Computed values

Calculations on AlY3 (P63/mmc) with r2SCAN yield a (ρλ)_max (worst transport axis) of 26.8 ×10⁻¹⁶ Ω m² and a degree of transport spin polarisation of -7 %.
Calculations on Zn6Cu5Ni (Cmmm) with r2SCAN yield a (ρλ)_max (worst transport axis) of 8.66 ×10⁻¹⁶ Ω m².
With r2SCAN, we obtain for SnRh15Ti4 (P4/mmm) a (ρλ)_max (worst transport axis) of 16.3 ×10⁻¹⁶ Ω m².
Calculations on RhNi6Fe2 (C2/m) with r2SCAN yield a (ρλ)_max (worst transport axis) of 12.7 ×10⁻¹⁶ Ω m² and a degree of transport spin polarisation of 74 %.